TaRuSb(110)/Ba₂BiSbO₆(101̄4) interface / r2SCAN+rVV10 with HSE06 band edges / barrier height for holes going from TaRuSb to Ba₂BiSbO₆: 1.49 eV
Th₃N₄(0001)/ZnSe(111)A interface / r2SCAN+rVV10 with HSE06 band edges / barrier height for holes going from Th₃N₄ to ZnSe: -0.00833 eV / barrier height for electrons going from ZnSe to Th₃N₄: -0.115 eV
BaO(100)/YScO₃(001) interface, fit 3 / r2SCAN+rVV10 with HSE06 band edges / barrier height for holes going from BaO to YScO₃: 0.786 eV / barrier height for electrons going from YScO₃ to BaO: -2.29 eV
cubic LaAlO₃(110)/Sb₂S₃(101) interface / r2SCAN+rVV10 with HSE06 band edges / barrier height for holes going from LaAlO₃ to Sb₂S₃: -1.66 eV / barrier height for electrons going from Sb₂S₃ to LaAlO₃: 1.42 eV
SrN₂O₆(111)/SrZn₂As₂(0001) interface / r2SCAN+rVV10 with HSE06 band edges / barrier height for holes going from SrN₂O₆ to SrZn₂As₂: -5.07 eV / barrier height for electrons going from SrZn₂As₂ to SrN₂O₆: -0.380 eV
P63/mmc MoSe2(0001) on P-6c2 BaTiSi3O9(0001) / r2SCAN+rVV10 with HSE06 band edges / barrier height for holes going from MoSe₂ to BaTiSi₃O₉: 2.54 eV / barrier height for electrons going from BaTiSi₃O₉ to MoSe₂: -1.13 eV
P63mc GaN(10-10) on C2/m As2Te3(100) / r2SCAN+rVV10 with HSE06 band edges / barrier height for holes going from GaN to As₂Te₃: -0.878 eV / barrier height for electrons going from As₂Te₃ to GaN: 1.66 eV
TbNiSb(100)/NaMgAs(001) interface / r2SCAN+rVV10 with HSE06 band edges (remark: 4f levels left out) / barrier height for holes going from TbNiSb to NaMgAs: 1.72 eV / barrier height for electrons going from NaMgAs to TbNiSb: 0.415 eV
GaO₂H(100)/TiPtSn(110) interface / r2SCAN+rVV10 with HSE06 band edges / barrier height for holes going from GaO₂H to TiPtSn: -4.32 eV / barrier height for electrons going from TiPtSn to GaO₂H: 0.00 eV
RhF₃(011̄2)/monoclinic HfZrO₄(001) [ferroelectric hafnia (100)] interface / r2SCAN+rVV10 with HSE06 band edges / barrier height for holes going from RhF₃ to HfZrO₄: -0.08 eV / barrier height for electrons going from HfZrO₄ to RhF₃: -2.60 eV
ZnSnSb₂(110)/BaSb₂O₆(101̄1) interface / r2SCAN+rVV10 with HSE06 band edges / barrier height for holes going from ZnSnSb₂ to BaSb₂O₆: 3.23 eV / barrier height for electrons going from BaSb₂O₆ to ZnSnSb₂: -1.28 eV
AgAlS₂(101)/MgSiAs₂(101) interface, fit 2 / r2SCAN+rVV10 with dielectric-dependent hybrid r2SCAN band edges (remark: this method missed its lab check) / barrier height for holes going from AgAlS₂ to MgSiAs₂: -0.81 eV / barrier height for electrons going from MgSiAs₂ to AgAlS₂: 1.02 eV
Dy₂O₃(110)/InGaAs₂(112) [zincblende (110)] interface / r2SCAN+rVV10 with HSE06 band edges (remark: 4f levels left out) / barrier height for holes going from Dy₂O₃ to InGaAs₂: -2.57 eV / barrier height for electrons going from InGaAs₂ to Dy₂O₃: 2.37 eV
InSb(100)/InGaSb₂(001) [zincblende (100)] interface, fit 4 / hybrid DFT (HSE06) (remark: not checked against measurements) / barrier height for holes going from InSb to InGaSb₂: -0.09 eV / barrier height for electrons going from InGaSb₂ to InSb: -0.12 eV
ZnSnSb₂(100)/cubic CdSe(100) interface, fit 3 / r2SCAN+rVV10 with dielectric-dependent hybrid r2SCAN band edges (remark: not checked against measurements) / barrier height for holes going from ZnSnSb₂ to CdSe: 1.95 eV / barrier height for electrons going from CdSe to ZnSnSb₂: 0.51 eV
cubic ZnS(110)/Sr₂SnS₄(100) interface / r2SCAN+rVV10 with HSE06 band edges / barrier height for holes going from ZnS to Sr₂SnS₄: 0.55 eV / barrier height for electrons going from Sr₂SnS₄ to ZnS: 0.37 eV